{"formula": "ThCu4Zn", "sg": "F-43m", "case": "(110) surface", "xc": "r²SCAN", "surface energy per unit area [J m-2]": 1.62}
{"formula": "CoMgBO4", "sg": "#62", "case": "Si_{B}", "xc": "r2SCAN with HSE06 band edges", "ZPL position for hole capture by a center of charge 0 [eV]": 3.18, "reorganisation energy λ for hole capture by a centre of charge 0 [eV]": 0.54, "mean phonon energy Eph for capture of a hole by the 0 charge state [meV]": 79, "lower bound on the HR factor for hole capture at charge 0": 6.8, "classical hole capture barrier (q = 0) [eV]": 3.22, "emission peak energy for radiative hole capture in charge state 0 [eV]": 2.64}
{"formula": "In4BNAs4", "sg": "#160", "xc": "HSE", "calculated Eg [eV]": 0.00}
{"formula": "VCs3O3Se", "sg": "#11", "xc": "r2SCAN+rVV10", "EFG tensor eigenvalue Vzz for V [×10²¹ V/m²]": 5.95, "η of the EFG at V": 0.05, "V quadrupolar coupling constant CQ (absolute value) [MHz]": 7.48, "max. NQR freq. (V) [MHz]": 1.60, "EFG tensor eigenvalue Vzz for Se [×10²¹ V/m²]": 10.5, "η of the EFG at Se": 0.06}
{"formula": "GdPt3", "sg": "Pm-3m", "xc": "r²SCAN", "DOS at the Fermi level [per eV per atom]": 0.69}
{"formula": "TlCu4Mg", "sg": "#216", "xc": "GGA-PBEsol", "Poisson's ratio (Voigt–Reuss–Hill average)": 0.371, "isotropic aggregate VP [km s⁻¹]": 4.012, "polycrystalline shear wave velocity [km s⁻¹]": 1.818, "θD from the mean sound velocity [K]": 251.2}
{"formula": "PbCsO6I", "sg": "#149", "xc": "SevenNet-0 (machine-learned potential)", "frequency of the lowest Γ-point optical mode (negative values denote imaginary frequencies) [cm^-1]": 47.34}
{"formula": "ordered Mg0.2Zn0.8S", "sg": "#82", "xc": "r2SCAN+rVV10", "ΔEf [eV/atom]": -1.10}
{"formula": "Y8C5", "sg": "#12", "xc": "r²SCAN", "elastic constant C44 [GPa]": 44.9, "elastic constant C55 [GPa]": 20.7, "elastic constant C66 [GPa]": 18.7, "elastic constant C15 [GPa]": 0.1, "elastic constant C25 [GPa]": -1.7, "elastic constant C35 [GPa]": 5.7}
{"formula": "hafnium trisulfide", "sg": "#63", "case": "N_{S}, 8g (0.2, 0.91, 0.25)", "xc": "r2SCAN+rVV10 with HSE06 band edges", "ZPL position for hole capture by a center of charge -1 [eV]": 1.02, "reorganisation energy λ for hole capture by a centre of charge -1 [eV]": 0.50, "mean phonon energy Eph for capture of a hole by the -1 charge state [meV]": 34, "lower bound on the HR factor for hole capture at charge -1": 14.6, "classical hole capture barrier (q = -1) [eV]": 0.14, "emission peak energy for radiative hole capture in charge state -1 [eV]": 0.52}
{"formula": "Pt3Y2Ca", "sg": "#123", "xc": "r²SCAN", "remark": "metallic, and in good metals electrons carry most of the heat", "electronic thermal conductivity κe at 300 K estimated using the Wiedemann-Franz law [W/(m·K)]": 87, "B/G": 2.45, "longitudinal sound velocity [km s⁻¹]": 3.74, "shear-wave speed cs [km s⁻¹]": 1.92, "mean sound velocity vm [km s⁻¹]": 2.15, "Debye temperature [K]": 232, "theoretical minimum κL [W/(m·K)]": 0.55}
{"formula": "AgSr2", "sg": "#62", "case": "(1 0 0) surface plane, 8.8 Å thick film", "xc": "r²SCAN", "calculated Eg [eV]": 0.00}